First-principles data

Formula & Space group & Case & Method & Calculated band gap Eg [eV] \\
\hline
Zn8Ga6Al & R-3 & - & r²SCAN & 0.00 \\
Ga2TaNbO8 & Cmmm & - & LC-ωPBE & 8.87 \\
BiCoO(AsO4) & P-1 & - & r2SCAN+U & 3.32 \\
Cd2B & P-3m1 & - & PBEsol & 0.00 \\
CuPtSbS2 & Cmc21 & - & HSE06 & 0.41 \\
Zr4Au4AlGa3 & P-43m & +3% [001] uniaxial strain, lateral dimensions fixed & HSE06 & 0.85 \\
C5H11Cl2O3V & P-1 & - & HSE06 & 3.54 \\
BaSr2RhIn & P4/mmm & - & r²SCAN & 0.00 \\
LaScNi2Al4 & Amm2 & - & r²SCAN & 0.00 \\
AgCu & Pm-3m & at the lattice parameters of PdCu & rSCAN & 0.00 \\
Ba5S4Se & C2/m & - & HSE06 & 3.00 \\
β-hafnium molybdate & C2/c & - & HSE06 & 4.38 \\